Formula; Symmetry; Theory; Remark; Result
As2In5PSb2; R3m; r2SCAN meta-GGA; -; "conventional cell volume (hexagonal axes) 916.4 Å³; number of formula units Z 3"
Hf5C4Se; R-3m; SevenNet-0 (machine-learned potential); -; "conventional cell volume (hexagonal axes) 414.4 Å³; number of formula units Z 3"
C5GeSi4; Imm2; r2SCAN meta-GGA; -; "conventional cell volume 212.6 Å³; number of formula units Z 2"
RbTaSCl4; C2; r2SCAN meta-GGA; -; "conventional cell volume 407.1 Å³; number of formula units Z 2"
Sr2MgSO6; Fm-3m; DFT (PBEsol); -; "conventional cell volume 423.8 Å³; number of atoms in the cell 40"
Al2YZn3; P6/mmm; HSE06 hybrid DFT; -; conventional cell volume (6 atoms) 107.5 Å³
ZrNCl; R-3m; DFT-LDA; -; conventional cell volume (hexagonal axes, Z = 6) 296.6 Å³
niobium monosulfide (NbS); P-6m2; r2SCAN meta-GGA; -; conventional cell volume (Z = 1) 31.26 Å³
Bi4S3Te3; P2/m; MACE-MPA-0+D3(BJ) (machine-learned potential); -; "conventional cell volume 300.0 Å³; number of formula units Z 1"
BaBiDyO6Sr; F-43m; r2SCAN meta-GGA; -; "conventional cell volume (40 atoms) 626.0 Å³; volume per atom 15.65 Å³"
CaCu2S2; P-3m1; HSE06 hybrid DFT; -; "conventional cell volume 87.35 Å³; number of formula units Z 1"
Ge5Sn7; Cm; PET-OMAD-S (machine-learned potential); -; "conventional cell volume 560.6 Å³; number of atoms in the cell 24"
mercuric oxide (HgO); P6_3mc; r2SCAN meta-GGA; -; conventional cell volume (Z = 10) 348.5 Å³
As5Ca2Pd3; Ibam; r2SCAN meta-GGA; -; "conventional cell volume 792.4 Å³; number of formula units Z 4"
FeO4Rb2Tl; I-4; DFT (PBEsol); not the ground state; conventional cell volume (Z = 2) 293.5 Å³
Co3Si; Cmcm; r2SCAN meta-GGA; -; "conventional cell volume 167.8 Å³; number of formula units Z 4"